According to r2SCAN+rVV10, Ga2S3 (No. 8) has a Pugh's ductility index (B/G) of 1.56, a P-wave velocity VP of 4.02 km/s, a sound velocity vT (shear mode) of 2.36 km/s, a mean acoustic wave velocity of 2.62 km/s, a Debye temperature of 272 K and a κph,min of 0.59 W/(m·K). At the BLYP level, ScHfAu4 (No. 12) (remark: doubtful: it includes the strain energy of another functional's geometry) shows a ΔEf of -0.7 eV/atom.